Computed values

At the HSE06 level, Zr2N2Te (P63/mmc) shows a formation enthalpy of -1.58 eV atom⁻¹.
According to r2SCAN+rVV10, ZrCuSiAs-type LaZnAsO (P4/nmm) has a formation enthalpy of -2.14 eV atom⁻¹.